Computed values

crystal & symmetry & functional & result \\
\hline
InGa & Fd3̄m & DFT-r2SCAN & volume of the unit cell 361.9 Å³; number of formula units Z 8 \\
Na₂LiMoO₃F₃ & R3 & PBEsol0 & volume of the unit cell (hexagonal axes) 362.2 Å³; number of formula units Z 3 \\
DyCo2B2 & I4/mmm & DFT-PBE & volume of the unit cell (Z = 2) 118.0 Å³ \\
Ac₂VTcO₆ & R3̄ & DFT-r2SCAN & volume of the unit cell (hexagonal axes) 388.8 Å³; number of atoms in the cell 30 \\
Al2BiSe & R-3m & DFT-HSE06 & volume of the unit cell (hexagonal axes, Z = 3) 272.2 Å³; volume per atom 22.68 Å³ \\
TaNbRu₂Ir₄ & Pmm2 & DFT-r2SCAN & volume of the unit cell 118.1 Å³; number of formula units Z 1; volume per atom 14.76 Å³ \\
BaAu₂Se₂ & I4₁/amd & r²SCAN+rVV10 & volume of the unit cell (Z = 4) 578.4 Å³; volume per atom 28.92 Å³ \\
CuSbTe₂ & Pnma & r²SCAN+rVV10 & volume of the unit cell 457.3 Å³; number of atoms in the cell 16 \\
Sc3InGaN5 & Imm2 & DFT-HSE06 & volume of the unit cell 223.6 Å³; number of atoms in the cell 20 \\
Hf2ZrTiO8 & I-42m & DFT-PBE & volume of the unit cell 266.9 Å³; number of atoms in the cell 24 \\
La₂InSn₅ & Pbam & DFT-r2SCAN & volume of the unit cell (16 atoms) 440.8 Å³ \\
vacancy-ordered double perovskite Cs₂SnBr₆ & - & B3LYP & volume of the unit cell 1503 Å³; number of formula units Z 4 \\
CoNiZnGa & I4̄m2 & HSE12s & volume of the unit cell 92.67 Å³; number of formula units Z 2 \\
Zn₃Se₂Te & I4̄m2 & DFT-HSE06 & volume of the unit cell (Z = 2) 300.5 Å³ \\
Sr₂CaTcO₆ & I4/m & SevenNet-0 (machine-learned potential) & volume of the unit cell (20 atoms) 282.5 Å³; volume per atom 14.13 Å³ \\
Li₂W₂O₇ & I4/mmm & r²SCAN+D4 & volume of the unit cell (22 atoms) 251.7 Å³ \\
LaMoO₄Br & P1̄ & DFT-r2SCAN & volume of the unit cell (Z = 2) 278.5 Å³ \\
MnCoAs & Pnma & DFT-r2SCAN & volume of the unit cell (12 atoms) 159.4 Å³ \\
Mo₄O₁₁ & R3̄m & r²SCAN+rVV10 & volume of the unit cell (hexagonal axes, Z = 3) 664.2 Å³; volume per atom 14.76 Å³ \\
TiV2Mo & Fm-3m & DFT-PBE & volume of the unit cell (16 atoms) 236.2 Å³ \\
Sr₄CuAuSb₂ & P4/mmm & MACE-MPA-0 (machine-learned potential) & volume of the unit cell (8 atoms) 247.0 Å³ \\
Sr₃Sc₂O₅I₂ & I2₁3 & r²SCAN+rVV10 & volume of the unit cell 1044 Å³; number of formula units Z 4 \\
BaZn₃O₄ & Cmmm & DFT-r2SCAN & volume of the unit cell 248.8 Å³; number of atoms in the cell 16; volume per atom 15.55 Å³ \\
ZrPtGa & P6₃/mmc & PET-MAD-S 1.6 (machine-learned potential) & volume of the unit cell (6 atoms) 103.2 Å³ \\
CrMn2P12 & C2/c & DFT-r2SCAN & volume of the unit cell 846.0 Å³; number of atoms in the cell 60 \\
wurtzite BeO & P63mc & PBE+D3(BJ) & volume of the unit cell (4 atoms) 27.35 Å³ \\
Rb₂AgNbS₄ & Fddd & DFT-r2SCAN & volume of the unit cell (Z = 8) 1930 Å³ \\
CaMgGe₄O₁₀ & Pmc2₁ & DFT-r2SCAN & volume of the unit cell 336.3 Å³; number of atoms in the cell 32 \\
Na₄BeCl₆ & Cc & r²SCAN+rVV10 & volume of the unit cell 1079 Å³; number of atoms in the cell 44 \\
polar orthorhombic ZrO₂ & - & SevenNet-0 (machine-learned potential) & volume of the unit cell (Z = 4) 141.4 Å³ \\
V₂FePd₅ & I4/mmm & BEEF-vdW & volume of the unit cell (16 atoms) 235.7 Å³; volume per atom 14.73 Å³ \\
NiGaAl & F4̄3m & DFT-r2SCAN & volume of the unit cell 177.7 Å³; number of formula units Z 4 \\